First-principles data

At the PBEsol+DMFT level, a Mg dopant on a Tl site (Mg(Tl)) in Tl2MnSnTe4 in I-42m (1 in every 8 substituted) (remark: not the ground state) shows a largest paramagnetic-state d-shell local moment at long times of 4.792 μB and a largest equal-time local magnetic moment of any d shell of 4.814 μB.
According to PBEsol+DMFT, NiSbSn in R-3m has a largest paramagnetic-state d-shell local moment at long times of 0.056 μB, a largest equal-time local magnetic moment of any d shell of 0.959 μB and a quasiparticle mass enhancement 1/Z of 1.143.
According to PBEsol+DMFT, BaV2P4O14 in P-1 has a largest paramagnetic-state d-shell local moment at long times of 1.965 μB and a largest equal-time local magnetic moment of any d shell of 2.141 μB.
According to PBEsol+DMFT, NiPt in C2/m has a largest paramagnetic-state d-shell local moment at long times of 0.335 μB, a largest equal-time local magnetic moment of any d shell of 1.062 μB and a quasiparticle mass enhancement 1/Z of 1.681.